We ran r2SCAN meta-GGA on Li2Ca2MgTl5 (space group #127) and found that its unit cell volume is 489.2 Å³, its number of atoms in the cell is 20 and its volume per atom is 24.46 Å³. When RbNaBeF4 (space group #173) is calculated with PET-MAD-S 1.6 (machine-learned potential), the unit-cell volume (Z = 2) is 225.9 Å³. We ran DFT (PBE) on GaAlAsSb (space group #160) and found that its volume of the conventional unit cell (hexagonal axes) is 324.5 Å³, its number of formula units Z is 3 and its volume per atom is 27.04 Å³. When LaZnGe (space group P-6m2) is calculated with r2SCAN+SOC, the conventional cell volume (Z = 1) is 69.62 Å³. When Ta2Ru2Al (space group #127) is calculated with r2SCAN meta-GGA, the conventional cell volume is 164.8 Å³, the number of atoms in the cell is 10 and the volume per atom is 16.48 Å³. When C3ClN (space group #11) is calculated with r2SCAN+rVV10+SOC, the cell volume is 169.4 Å³ and the number of formula units Z is 2. We ran DFT (PBEsol) on InGaAlAs3 (space group #43) and found that its unit cell volume (Z = 16) is 2355 Å³. We ran DFT-LDA on rutile GeO2 (space group #136) and found that its volume of the unit cell (Z = 2) is 54.72 Å³ and its volume per atom is 9.119 Å³. When ordered In0.75Ga0.25N (space group #6) is calculated with DFT-LDA, the conventional cell volume is 113.5 Å³ and the number of atoms in the cell is 8. When Tb2Co2In (space group #65) is calculated with r2SCAN meta-GGA, the unit cell volume is 210.3 Å³ and the number of formula units Z is 2. When BaMn2SnBi (space group P4/nmm) is calculated with r2SCAN meta-GGA, the cell volume (10 atoms) is 283.6 Å³. When Sc3Ni2Zn (space group #123) is calculated with TM, the volume of the conventional unit cell (Z = 1) is 98.07 Å³. When D03 Fe3Ga is calculated with r2SCAN meta-GGA (remark: doubtful), the unit cell volume is 196.3 Å³ and the number of atoms in the cell is 16. When TiAl (space group #166) is calculated with DFT (PBE), the cell volume V (hexagonal axes, 6 atoms) is 100.8 Å³ and the volume per atom is 16.81 Å³. We ran OFR2 on ZrTi7C2N2 (space group Imm2) and found that its volume of the unit cell (24 atoms) is 313.7 Å³. We ran DFT-LDA on NaAuCl2 (space group #123) and found that its unit cell volume is 80.11 Å³ and its number of atoms in the cell is 4. We ran r2SCAN+D3(BJ)-ATM on Cs2PdSe2 (space group #71) and found that its unit cell volume (10 atoms) is 320.6 Å³. We ran r2SCAN+rVV10 on GaAsO3 (space group #4) and found that its volume of the unit cell (Z = 2) is 133.4 Å³. When stannite-type Cu2HgSiTe4 is calculated with r2SCAN meta-GGA, the unit-cell volume (16 atoms) is 448.1 Å³. When ordered Cd0.75Hg0.25S (space group #38) is calculated with DFT (PBEsol), the cell volume (16 atoms) is 420.7 Å³ and the volume per atom is 26.29 Å³. When Na2SiSO6 (space group #146) is calculated with r2SCAN meta-GGA, the unit-cell volume (hexagonal axes, Z = 3) is 291.9 Å³. When Fe2Cr3O12 (space group #148) is calculated with r2SCAN+U, the volume of the unit cell (hexagonal axes) is 1536 Å³ and the number of atoms in the cell is 102. We ran DFT-LDA on CGe2Si2 (space group #44) and found that its unit cell volume is 323.5 Å³ and its number of formula units Z is 4. We ran DFT-LDA on Sn2GeSi (space group Cm) and found that its cell volume V is 175.2 Å³ and its number of atoms in the cell is 8.